BiInSe3 (space group R3m), at 3 GPa
functional: r2SCAN+D3(BJ)
average volume per atom: 25.3 Å³ per atom

SnGePb4 (space group P-3m1)
functional: MS1
near-Fermi-level density of states (DOS, window half-width ≈ 0.4 eV): 0.275 states/eV per atom